DFT results

| Formula | Symmetry | System | Functional | Remark | Unpaired electron number in the q = 0 state | Unpaired electron number in the q = -1 state |
|---|---|---|---|---|---|---|
| orthorhombic AlScN2 | Pmc2_1, No. 26 | Mg substitutional on Sc | r²SCAN with HSE06 band edges | further charges may be stable | 1 | 0.00 |